Calculated properties

With r2SCAN meta-GGA, we obtain for YSe (R3m) a unit-cell volume (hexagonal axes, Z = 6) of 290.5 Å³.

With HSE06 hybrid DFT, we obtain for Er2O2Se (P-3m1) a unit-cell volume of 83.20 Å³ and a number of formula units Z of 1.